First-principles data

formula  symmetry  theory  remark  total spin moment [μB per formula unit]
zirconium nitride Zr<sub>6</sub>N<sub>5</sub>  I4/mmm  r²SCAN  the magnetic order is undecided  0.00
FMoO  Pmn2<sub>1</sub>  r2SCAN+U  -  0.00
La2Pt2Sb  Immm  r²SCAN  -  0.00
Li<sub>3</sub>Ni<sub>2</sub>O<sub>6</sub>Sb  C2/m  r²SCAN  other calculations of this phase find no net moment  4.01
Gd-Y-Ag-Al compound Gd<sub>5</sub>YAg<sub>4</sub>Al<sub>2</sub>  I4/mmm  GGA-PBEsol  another spin order may be lower  35.97
Cl<sub>2</sub>O<sub>2</sub>ScV  Pmm2  HSE12  other calculations of this phase find no net moment  2.00
Tb-Pd-Cd compound Tb<sub>2</sub>PdCd  Fm-3m  GGA-PBE  4f moments left out  0.00
eta-Mo3Mn3C  -  r²SCAN  -  2.89
AmGeNi<sub>2</sub>P  I4mm  r²SCAN  -  0.00
wurtzite OZn  -  r2SCANh  -  0.00
rhodium silicide Rh<sub>5</sub>Si<sub>3</sub>  Pbam  r²SCAN  -  0.00
BaN6  P63/m  r²SCAN  -  2.00